## Ba5Ni5F29 (barium nickel fluoride) (P1)
r2SCAN+U results
volume of the conventional unit cell (Z = 1): 633.4 Å³

## LaPtNi4 (Cmmm)
MACE-MPA-0 (machine-learned potential) results
volume of the conventional unit cell: 183.6 Å³
number of formula units Z: 2